Calculated properties

TM predicts that TiSe₂ in Pnma (remark: doubtful: it includes the strain energy of another functional's geometry) has a relative total energy (R-3m phase taken as zero) of 71.74 meV atom⁻¹.